[DFT (r2SCAN)] tetragonal Ca6AgAl in I4/mmm, No. 139: Re εr at 633 nm wavelength = -8.9, optical dielectric constant (imaginary part, 633 nm) = 4.6
[DFT (r2SCAN)] orthorhombic ordered Ba0.5Sr0.5Au2 in Immm, No. 71: spectral reflectance R(λ) at 450 nm = 37 %, spectral reflectance R(λ) at 550 nm = 47 %, spectral reflectance R(λ) at 633 nm = 43 %, spectral reflectance R(λ) at 650 nm = 42 %
[PBE0] rhombohedral perovskite lanthanum aluminum oxide, Hf substitutional on Al complexed with a La vacancy (remark: the host may rearrange around Hf_Al–v_La(0)): binding energy Eb for Hf_Al^+1 + V_La^-1 ⇌ (Hf_Al-V_La)^0 (positive if bound) = 0.69 eV
[r²SCAN+U] monoclinic BaCuFeF7 in Cc, No. 9: one-dimensional rms displacement of Ba atoms at 0 K = 0.040 angstrom, one-dimensional rms displacement of Cu atoms at 0 K = 0.044 angstrom, one-dimensional rms displacement of Fe atoms at 0 K = 0.041 angstrom, one-dimensional rms displacement of F atoms at 0 K = 0.066 angstrom
[HISS] orthorhombic tin(II) sulfide (0 1 0) surface in P2_12_12_1, No. 19, 8.9 Å film: surface EA = 3.5 eV; vs experiment: SnS (Pnma): surface electron affinity 3.65 eV (single crystal, 300 K, XPS and IPES)
[DFT (r2SCAN)] monoclinic ordered W5Ge0.5Si2.5 in C2, No. 5, Cu substitutional on Si (next to 2 Ge and 8 W), 1 in 10: ΔE_sub = 0.0 eV
[DFT (r2SCAN)] orthorhombic Pd2AuIn in Pmma, No. 51: DOS(EF) = 0.25 per eV per atom
[r²SCAN + spin-orbit coupling] monoclinic BiTeO4 in Cc, No. 9, electrons in the conduction band: peak relaxation-time-normalized power factor at 300 K = 12 ×10¹⁰ W/(m K² s), peak relaxation-time-normalized power factor at 600 K = 24 ×10¹⁰ W/(m K² s), peak relaxation-time-normalized power factor at 900 K = 30 ×10¹⁰ W/(m K² s)
[r²SCAN+SOC] rhombohedral Cd3S2Se in R3m, No. 160: volume per atom = 26 Å3/atom
[r²SCAN+rVV10] rhombohedral Cs2La2S3 (0001) surface in R-3m, No. 166: E_vac − EF = 2.6 eV
[DFT (r2SCAN)] tetragonal CeC2 in I4/mmm: N_5d(EF) of Ce in states/(eV·Ce atom) = 0.44, N_4f(EF) of Ce in states/(eV·Ce atom) = 1.22, N_2p(EF) of C in states/(eV·C atom) = 0.14
[r²SCAN+U] tetragonal SrV4O9 in P4/n, No. 85, at 600 K: a-axis lattice thermal conductivity = 4.5 W/m-K, lattice contribution to the b-axis thermal conductivity = 4.5 W/m-K, κph ∥ c = 1.9 W/m-K
[rVV10] SeF4 in P21, at 2 GPa (remark: doubtful): a-axis lattice constant = 4.958 angstrom, cell parameter along the b axis = 5.227 angstrom, unit-cell parameter c = 5.459 angstrom, relative change in volume ΔV/V0 = -10.53 %
[DFT (r2SCAN)] Co8NiSi4B2 in I-42m: ωp = 2.85 eV, square root of the mean-square Fermi velocity = 3.32 ×10⁵ m/s, figure of merit ρ0λ = 21.5 ×10⁻¹⁶ Ω m², minimum plasma frequency = 2.05 eV, largest intraband plasma frequency = 4.00 eV, ρ × λ (best axis) = 12.1 ×10⁻¹⁶ Ω m²
[DFT (r2SCAN)] hexagonal La3MnAl3Sn2 in P-62m, No. 189: ωp = 1.81 eV, square root of the mean-square Fermi velocity = 2.58 ×10⁵ m/s, figure of merit ρ0λ = 41.2 ×10⁻¹⁶ Ω m², minimum plasma frequency = 1.79 eV, largest intraband plasma frequency = 1.86 eV, ρ × λ (best axis) = 39.3 ×10⁻¹⁶ Ω m²
[DFT (r2SCAN)] CoRhS4 in P21/c: zz component of the Co electric-field-gradient tensor in its principal axis system = 2.40 ×10²¹ V/m², Co-site field-gradient asymmetry parameter = 0.67, magnitude of e²qQ/h at the Co site = 24.4 MHz, highest nuclear quadrupole resonance frequency of cobalt = 4.97 MHz, zz component of the Rh electric-field-gradient tensor in its principal axis system = -4.47 ×10²¹ V/m², Rh-site field-gradient asymmetry parameter = 0.50
[DFT (PBEsol)] monoclinic TaV5 in C2/m, No. 12: calculated bandgap = 0.0 eV
[DFT (r2SCAN)] tetragonal La2InSi2 in P4/mbm, No. 127: occupation n_5p per In atom = 1.8, centre of gravity of the occupied In 5p states with respect to the Fermi energy = -2.42 eV, occupation n_3p per Si atom = 2.8, centre of gravity of the occupied Si 3p states with respect to the Fermi energy = -2.47 eV
[DFT (r2SCAN)] Y2CuZn in Fm-3m: unscreened free-carrier plasma energy ħω_p = 4.43 eV, energy of the lowest-lying plasmon = 12.26 eV, −ε1/ε2 at 633 nm = 0.08, solar-weighted absorptance of an optically thick sample = 45 %, T_vis of a 10 nm film = 38 %, average interband ε₂ between 800 and 2500 nm = 25
[DFT (r2SCAN)] orthorhombic Cs2Li3GaO4 in Ibam, No. 72: ΔEf = -1.9 eV atom⁻¹
[DFT (r2SCAN)] orthorhombic RhPS in Pca2_1, No. 29: ΔEf = -0.9 eV atom⁻¹
[DFT (r2SCAN)] hexagonal Ti4ZnInN2 in P-6m2, No. 187, -3% uniaxial strain along [1-100], other dimensions held: lowest zone-centre optic mode frequency (negative when imaginary) = 80.74 cm-1
[hybrid DFT (HSE06)] cubic boron nitride, S substitutional on N complexed with a N vacancy (remark: S_N–v_N(-2) can rearrange into a lower defect; S_N–v_N(-2) has rearranged away from the named sites; S_N–v_N can rearrange into a lower defect; v_N can rearrange into a lower defect): binding energy Eb for Fermi level at the conduction band minimum (positive if bound) = 3.75 eV
[DFT (r2SCAN)] tetragonal MnRhAl2 in P4/mmm, No. 123: worst-axis resistivity scaling figure of merit ρ0 × λ = 24.9 ×10⁻¹⁶ Ω m²
[optPBE-vdW] tetragonal MgCu2GeTe4 in I-42m, No. 121, at 6 GPa: calculated minimum direct band gap = 0.214 eV
[hybrid DFT (HSE06)] Na7BiO6 in C2/m: calculated bandgap = 2.8 eV
[r²SCAN+U+rVV10] monoclinic Fe(H2PO4)2·2H2O in P2_1/c, No. 14: rigidity modulus = 25.0 GPa, elastic modulus (E) = 64.3 GPa, ν = 0.29, density = 2.53 g/cm^3, K = 44.7 GPa, AU = 0.95
[hybrid DFT (HSE06)] rhombohedral MnPdS2 in R-3m, No. 166: magnetization M = 0.7 μB per atom
[r²SCAN+rVV10] orthorhombic Na2AgSrBr5 in Cmc2_1, No. 36: distance to the convex hull = 80 meV per atom, cohesion energy = 3.27 eV atom⁻¹, density = 3.76 g/cm^3
[DFT (PBEsol)] trigonal bismuth oxysulphide in P-3m1, No. 164, -1% biaxial strain in the (0001) plane: ΔE vs. the undeformed cell = 1.791 meV per atom, mean biaxial stress (tension positive) = -1.536 GPa
[r²SCAN with HSE06 band edges] orthorhombic copper silver sulfide in Cmcm, No. 63, Cd substitutional on Ag: E_ZPL (hole capture, initial charge 0) = 0.74 eV, relaxation energy for hole capture in charge state 0 = 0.29 eV, mean energy of the phonons coupled to hole capture by a centre of charge 0 = 18 meV, classical barrier for nonradiative hole capture in charge state 0 = 0.18 eV, emission peak energy for radiative hole capture in charge state 0 = 0.46 eV, full width at half maximum of the emission band at 300 K for hole capture at charge 0 = 0.29 eV
[DFT (r2SCAN)] tetragonal BaIn2Sn2 in I4/mmm, No. 139: magnitude of e²qQ/h at the In site = 120 MHz, highest nuclear quadrupole resonance frequency of indium = 20.0 MHz, zz component of the Sn electric-field-gradient tensor in its principal axis system = -15.3 ×10²¹ V/m², Sn-site field-gradient asymmetry parameter = 0.00